Computed values

RaSrPd2O6 (P3m1) by PET-MAD-S 1.6 (machine-learned potential) => conventional cell volume 146.5 Å³, number of formula units Z 1
AgSn$_{2}$ (I4/mcm) by DFT-PBEsol => unit cell volume 275.4 Å³, number of atoms in the cell 12
TlCu$_{4}$Se$_{3}$ (P4/mmm) by revPBE => unit cell volume (Z = 1) 166.0 Å³
Ga$_{3}$Al$_{5}$As$_{8}$ (P3m1) by DFT-PBEsol => conventional cell volume 364.4 Å³, number of atoms in the cell 16
K$_{3}$Pd$_{2}$H$_{3}$ (R$\bar{3}$m) by DFT-r2SCAN => conventional cell volume (hexagonal axes, Z = 3) 471.6 Å³, volume per atom 19.65 Å³
VPt$_{5}$ (P4/mmm) by DFT-HSE06 => unit-cell volume (Z = 1) 88.24 Å³
CsAcSeTe (R3m) by DFT-r2SCAN => unit cell volume (hexagonal axes) 512.2 Å³, number of atoms in the cell 12
Ti$_{2}$FeRuAl$_{4}$ (P$\bar{4}$m2) by DFT-PBEsol => volume of the unit cell 110.0 Å³, number of formula units Z 1, volume per atom 13.75 Å³